{"compound": "HgAsP", "space_group": "P3m1", "method": "r²SCAN+rVV10", "effective mass of electrons in the (001) plane [m_0]": 0.13, "electron effective mass along the c axis [m_0]": 0.32}
{"compound": "K₂DyCO₇P", "space_group": "P2₁/m, no. 11", "method": "DFT (r2SCAN)", "me* at 5° from the (100) plane normal [m_0]": 0.56, "conduction-band effective mass along b [m_0]": 0.62, "me* (5° from [001]) [m_0]": 0.63}